Simulation summary

crystal	symmetry	functional	remark	result
calcium thiocyanate	C2/c, #15	r2SCAN	-	volume of the unit cell (28 atoms) 485.0 Å³
PrOs2	P63/mmc	r2SCAN	-	volume of the unit cell (12 atoms) 227.6 Å³
ScZr2Ga6	P6/mmm, #191	PET-OMat-S (machine-learned potential)	doubtful: it relaxed to a cell whose proportions differ from the given one's by over 8%	volume of the unit cell 161.3 Å³; number of atoms in the cell 9
LiInGa2	P4/mmm	r2SCAN	-	volume of the unit cell 73.48 Å³; number of formula units Z 1; volume per atom 18.37 Å³
wulfenite (lead molybdate)	I41/a, #88	r2SCAN	-	volume of the unit cell 359.0 Å³; number of formula units Z 4
zinc germanate	Imma, #74	r2SCAN+U	-	volume of the unit cell (28 atoms) 292.0 Å³
potassium borohydride	R3m, #160	r2SCAN	-	volume of the unit cell (hexagonal axes) 743.6 Å³; number of formula units Z 9
Cu8Fe2O7	C2, #5	r2SCAN+U	-	volume of the unit cell 463.8 Å³; number of formula units Z 2
LaAu4Ga4	P42/nmc, #137	r2SCAN	-	volume of the unit cell 352.8 Å³; number of formula units Z 2
SrAgIn2Ge	I4mm, #107	HSE06	-	volume of the unit cell (Z = 2) 251.1 Å³
Ca2ZrTiO6	Pmm2, #25	PBEsol+U	doubtful: it relaxed to a cell whose proportions differ from the given one's by over 8%	volume of the unit cell 130.5 Å³; number of formula units Z 1
Au3Al	P-6m2, #187	r2SCAN	-	volume of the unit cell 68.51 Å³; number of formula units Z 1; volume per atom 17.13 Å³
ordered In0.75Ga0.25N	R3m, #160	r2SCAN	-	volume of the unit cell (hexagonal axes) 350.3 Å³; number of atoms in the cell 24
tetragonal bismuth oxychloride	P4/nmm, #129	BLYP+D3	-	volume of the unit cell 121.9 Å³; number of formula units Z 2; volume per atom 20.31 Å³
Hf5TeS3	Cm, #8	r2SCAN	-	volume of the unit cell 368.4 Å³; number of atoms in the cell 18
Sr-gehlenite (Sr2Al2SiO7)	P-421m, #113	r2SCAN+rVV10	-	volume of the unit cell (24 atoms) 319.0 Å³
Zr7WN8	Fm-3m, #225	r2SCAN+rVV10	-	volume of the unit cell (Z = 4) 748.8 Å³
ilmenite NiMnO3	R-3, #148	PBE+U	-	volume of the unit cell (hexagonal axes, Z = 6) 298.8 Å³
B2 ZrPd	Pm-3m	r2SCAN	-	volume of the unit cell 37.23 Å³; number of formula units Z 1
CdSe	Cmc21	PBEsol	-	volume of the unit cell (8 atoms) 225.1 Å³
MAX-phase niobium germanium carbide	-	PBEsol	-	volume of the unit cell (Z = 2) 112.5 Å³
Y4P2Te3	P-43m	PET-MAD-S 1.6 (machine-learned potential)	-	volume of the unit cell 325.9 Å³; number of formula units Z 1
HfZr2N3	P-3m1	PBEsol	-	volume of the unit cell 69.89 Å³; number of formula units Z 1
PtSnO4	Pmc21, #26	r2SCAN	-	volume of the unit cell 147.4 Å³; number of atoms in the cell 12